First-principles data

[r2SCAN shifted to the HSE06 gap] Pa2ThO7 [R-3m, No. 166]: refractive index n (λ → ∞) = 2.19, electronic contribution to the dielectric constant = 4.81, refractive index n (λ = 589 nm) = 2.25, birefringence in the long-wavelength limit = 0.003, birefringence at a wavelength of 589 nm = 0.001, Abbe no. = 27
[Stillinger-Weber (force field)] Cd5STeSe3 [Pm]: Voigt–Reuss–Hill shear modulus = 29.40 GPa, Hill Young's modulus E_H = 74.24 GPa, maximum zone-centre vibrational frequency of the computational cell = 351.8 cm^-1, mixing energy relative to Cd5STe4 and Cd5SSe4 in the Cm structure = 7.806 meV/atom, isotropic Poisson ratio (VRH) = 0.263, polycrystalline longitudinal elastic wave velocity v_l = 4.026 km/s
[DFT-r2SCAN] InAg [P-6m2, No. 187]: zz component of the Ag electric-field-gradient tensor in its principal axis system = -0.97 ×10²¹ V/m², electric field gradient asymmetry η at the silver nucleus = 0.00, zz component of the In electric-field-gradient tensor in its principal axis system = -8.24 ×10²¹ V/m², electric field gradient asymmetry η at the indium nucleus = 0.00, In quadrupolar coupling constant C_Q (absolute value) = 154 MHz, highest nuclear quadrupole resonance frequency of indium = 25.6 MHz
[MACE-MPA-0 (machine-learned potential)] Co2AlSi2 [P-3m1], -3% biaxial strain in the (0001) plane: ΔE vs. the undeformed cell = 24.38 meV/atom, half-trace of the in-plane stress tensor (compression negative) = -10.68 GPa
[r2SCAN+rVV10] BiSBr [Pnma, No. 62]: average QTAIM atomic volume of Bi = 23.1 Å³, average QTAIM atomic volume of S = 28.8 Å³, average QTAIM atomic volume of Br = 35.1 Å³
[the study of doping limits (r2SCAN, against HSE06's band edges)] Ga2Ca3P4 [C2/c, No. 15]: n-type Fermi-level pinning position below the conduction band edge = 0.28 eV, p-type doping limit above the VBM = -0.37 eV, lower of the two doping limits, each measured into the gap from its band edge = -0.37 eV
[WC] SnGa2Te [I-42d, No. 122] (remark: doubtful: it includes the strain energy of another functional's geometry): enthalpy of formation = -0.12 eV atom⁻¹
[r2SCAN with HSE06 band edges] TaON [C2/m], interstitial H: (−/+) charge transition level above the VBM = 3.05 eV, (−/+) charge transition level below the CBM = 0.33 eV
[SCAN] Ga4AsBi3 [P-43m, No. 215]: volume per atom = 29.4 Å3/atom
[DFT-r2SCAN] IrCrHgO6 [C2, No. 5]: oxygen 2p occupation number per atom = 4.8, occupied O 2p band center relative to the Fermi level = -3.93 eV
[r2SCAN+rVV10] a-SiAlYON (20.6 at.% Si, 9.1 at.% Al, 8.4 at.% Y, 50.7 at.% O and 11.1 at.% N) (remark: a learned potential made the glass; this method failed its lab check; its conductivities tend to be low): κ at 300 K in the Allen-Feldman model = 0.884 W/(m·K), 300 K thermal diffusivity = 0.432 mm²/s
[r2SCAN with HSE06 band edges] β-GaN, gallium-site iron: ZPL energy for electron capture by the +1 charge state = 2.34 eV, structural relaxation energy after a defect of charge +1 captures an electron = 0.37 eV, average phonon energy ⟨ħω⟩ for electron trapping at a defect of charge +1 = 73 meV, lower-bound estimate of the Huang–Rhys parameter S for electron trapping in charge state +1 = 5.1, classical NMP barrier (e⁻ capture, initial charge state +1) = 2.59 eV, vertical emission energy for radiative electron capture by the +1 state = 1.97 eV
[r2SCAN+rVV10] Ag2MgTiSe4 [I-4]: calculated E_gap = 1.34 eV
[r2SCAN+U] NaNiF3 [Pnma], at 300 K: κ_lat = 3.6 W/(m·K), isotopically pure lattice thermal conductivity = 3.6 W/(m·K), κ_L at 100 nm grain size = 3.0 W/(m·K), phonon thermal diffusivity = 1.1 mm²/s, C_V/V = 3.18 MJ/(m³ K), anharmonic linewidth/frequency (heat-capacity-weighted, %) = 3.4
[DFT-HSE06] cubic Tl2O3: enthalpy of formation = -0.58 eV atom⁻¹ [experimental value: formation enthalpy -98 kcal/mol (298 K)]
[r2SCAN+rVV10] CF3I [Cmce]: electron band mass = 8.84 m₀
[r2SCAN with HSE06 band edges] Al2Ca3P4 [C2/c, No. 15], phosphorus-site oxygen, site 8f at 0.16 0.09 0.94 (remark: further charges may be stable): zero-phonon line for hole capture in charge state -1 = 1.69 eV, relaxation energy for hole capture in charge state -1 = 0.60 eV, mean energy of the phonons coupled to hole capture by a centre of charge -1 = 38 meV, lower limit of the Huang-Rhys parameter for hole capture at q = -1 = 15.8, crossing-point barrier for nonradiative multiphonon hole capture by the center in charge state -1 = 0.50 eV, E_em (radiative h⁺ capture, initial charge -1) = 1.09 eV
[DFT-r2SCAN] IrZrHf2 [P4/mmm, No. 123]: interband imaginary permittivity ε″ at 3 eV = 13, interband imaginary permittivity ε″ at 5 eV = 13
[r2SCAN+U] LaCuO3 [Ibca], (011) surface: surface formation energy = 0.83 J/m²
[PET-OMat-S+D3(BJ) (machine-learned potential)] RuO4 [I-42m, No. 121]: Voigt–Reuss–Hill shear modulus = 8.64 GPa, Hill Young's modulus E_H = 20.81 GPa, c11 = 27.60 GPa, c12 = -2.01 GPa, c13 = 6.47 GPa, c33 = 30.28 GPa
[r2SCAN with spin–orbit coupling] CuBiSrSe3 [P21/m, No. 11] (remark: The undoped crystal's own electrons and holes change the coefficient by 10 μV/K or more up to 10¹⁸ per cm³ at 300 K, up to 10¹⁹ at 600 K and up to 10²⁰ at 900 K, and the second set's often at heavier doping and lower temperature too. Those values, of which some even have their sign reversed, hang on the gap, and on giving electrons and holes the same relaxation time. r2SCAN usually makes a gap too narrow. HSE06 gives these bands a gap of 0.93 eV): 300 K thermoelectric power (TEP) without doping = -295 μV/K, 600 K thermoelectric power (TEP) without doping = -148 μV/K, 900 K thermoelectric power (TEP) without doping = -98 μV/K
[r2SCAN+rVV10] RbSbCl2F2 [P2/c]: enthalpy of formation = -2.14 eV atom⁻¹
[DFT-r2SCAN] AuAgBa2 [Amm2, No. 38]: average QTAIM atomic volume of Ba = 32.0 Å³, average QTAIM atomic volume of Ag = 36.2 Å³, average QTAIM atomic volume of Au = 39.4 Å³
[DFT-HSE06] GaI2 [C2/m, No. 12]: calculated E_gap = 2.32 eV
[DFT-r2SCAN] PtS2 [Fd-3m, No. 227]: phonon free energy F_ph(50 K) = 46 meV/atom, phonon free energy F_ph(100 K) = 44 meV/atom, phonon free energy F_ph(200 K) = 31 meV/atom, phonon free energy F_ph(298 K) = 9 meV/atom, phonon free energy F_ph(600 K) = -97 meV/atom, phonon free energy F_ph(1000 K) = -297 meV/atom
[HSE06 with spin–orbit coupling] In2Te5 [I4/m, No. 87]: intrinsic a-axis conductivity per unit relaxation time (σ_a/τ) at T = 900 K = 0.0025 ×10¹⁸ per Ω m s, c-axis electrical conductivity per relaxation time σ/τ of the undoped material at 900 K = 0.0032 ×10¹⁸ per Ω m s
[PET-MAD-S 1.6+D3(BJ) (machine-learned potential)] Al6N5P [P31m, No. 157]: lowest ω_opt(Γ) (< 0 if imaginary) = 214.7 cm^-1, directionally averaged lattice thermal conductivity κ_L at 300 K = 74.24 W/(m·K), 300 K lattice thermal conductivity (LTC) transverse to the c axis = 72.91 W/(m·K), lattice contribution to the c-axis thermal conductivity at 300 K = 76.91 W/(m·K), average lattice thermal conductivity of the isotopically pure crystal at 300 K = 74.27 W/(m·K)
[DFT-HSE06] Ru3Ba6O14 [P3, No. 143]: electron effective mass along the lightest direction = 9.4 m₀, electron DOS effective mass = 8.6 m₀, 300 K effective density of conduction-band states N_C = 6.4e+20 cm^-3, hole mass = 21 m₀, smallest principal hole effective mass = 9.4 m₀, m_h* (DOS) = 7.0 m₀
[HSE06 with spin–orbit coupling] MgCuYTe3 [P21/m, No. 11], holes: (S²σ/τ)_max at T = 300 K = 4.6 ×10¹⁰ W/(m K² s), (S²σ/τ)_max at T = 600 K = 12 ×10¹⁰ W/(m K² s), (S²σ/τ)_max at T = 900 K = 18 ×10¹⁰ W/(m K² s)
[DFT-r2SCAN] AuNi3Y4 [Pmm2, No. 25]: incompressibility = 83 GPa
[DFT-HSE06] Cu2NiSr [R3m, No. 160]: enthalpy of formation = -0.02 eV atom⁻¹
[MS2] SnSi3 [P3m1, No. 156], -3% uniaxial strain along [0001], other dimensions held: ΔE vs. the undeformed cell = 13.06 meV/atom, σ (uniaxial, tension positive) = -6.076 GPa